First-principles data

| Compound | Symmetry | Method | Mean ε2 of the transitions between bands from 800 to 2500 nm | Mean absorption of a small sphere in water from 700 to 1350 nm [μm² per μm³] | Mean absorption of a small sphere in water from 400 to 700 nm [μm² per μm³] |
|---|---|---|---|---|---|
| BaPd2Al2 | I4/mmm | DFT (r2SCAN) | 36.7 | 3.4 | 35.3 |
| HfTa15O35 | Pm | DFT (r2SCAN) | 1.9 | 2.9 | 3.7 |